Ag2GaAlS4 in I-4 | DFT (r2SCAN) | formation energy per atom -0.78 eV per atom
Ta2Mn in P21/m | MACE-MPA-0 (machine-learned potential) | formation energy per atom 0.01 eV per atom
VFeNi2 in P4/mmm | DFT (r2SCAN) | formation energy per atom -0.15 eV per atom
Cd5SnS5Te in P3m1 | vdW-DF-cx (remark: doubtful: it includes the strain energy of another functional's geometry) | formation energy per atom -0.50 eV per atom
ZrTe5 in Cm | r2SCAN+rVV10 | formation energy per atom -0.53 eV per atom
Ti12Fe12N5 in F-43m | DFT (r2SCAN) | formation energy per atom -0.77 eV per atom
ordered Ge0.125Si0.875C in P63mc | hybrid DFT (HSE06) | formation energy per atom -0.19 eV per atom
Ti3Nb2Ge3 in P63/mcm | DFT (r2SCAN) | formation energy per atom -0.64 eV per atom
RbScSe2 in R-3m | DFT (r2SCAN) | formation energy per atom -1.87 eV per atom
MgIn2 in Cmmm | r2SCAN+D3(BJ) | formation energy per atom -0.09 eV per atom
ludlamite H8Fe3P2O12 | r2SCAN+rVV10 | formation energy per atom -1.57 eV per atom
Fe2Pd3Si in P4/mmm | DFT (r2SCAN) | formation energy per atom -0.17 eV per atom
Ru4NiPdAl4 in Amm2 | BEEF-vdW | formation energy per atom -0.44 eV per atom
Ga3Al3N5P in Pmm2 | SevenNet-0 (machine-learned potential) | formation energy per atom -0.76 eV per atom
Sc2Zn2In in Cmmm | DFT (r2SCAN) | formation energy per atom -0.45 eV per atom
SrGeBr6 in Fm-3m | DFT (r2SCAN) | formation energy per atom -1.15 eV per atom
barium trisulfide (BaS3) in P-421m | DFT (r2SCAN) | formation energy per atom -1.28 eV per atom
Hf3Co2 in Immm | DFT (r2SCAN) | formation energy per atom -0.16 eV per atom
MgInZr8Au2 in I4/mmm | hybrid DFT (HSE06) | formation energy per atom -0.31 eV per atom
alpha-Y2Si2O7 in P-1 | r2SCAN+rVV10 | formation energy per atom -3.50 eV per atom
CuPtSbS3 in P212121 | r2SCAN+rVV10 | formation energy per atom -0.43 eV per atom
Li2Mg2S3 in R-3m | r2SCAN+rVV10 | formation energy per atom -1.60 eV per atom
TiNb3O6 in R-3 | DFT (r2SCAN) | formation energy per atom -2.79 eV per atom
IrPdSi in F-43m | SOGGA | formation energy per atom -0.63 eV per atom